Compound & Symmetry & Case & Theory & Result \\
\hline
Hf$_{2}$NbSb & P4/mmm & (001) face, terminated by a half layer of Sb over Hf & r²SCAN & directionally averaged tensile surface stress 3.7 N/m \\
HfO$_{8}$SiTi$_{2}$ & Imm2 & neutral $\mathrm{Si_{Ti}}$ (site 1 of 2), cell size N$_{atoms}$ = 48 & SCAN+rVV10 & calculated maximum bandgap in the neighbourhood of the Fermi energy 2.072 eV; calculated HOMO-LUMO gap 2.072 eV \\
AuIn$_{8}$La$_{2}$ & P4/mmm & - & r²SCAN & formation energy per atom -0.5 eV atom⁻¹ \\
Na2S2O8 & P-1 & - & r²SCAN & electron effective mass m$_{e}$* at 15° from c 6.5 mₑ; effective mass of electrons at an angle of 8° to the crystallographic b axis 24 mₑ \\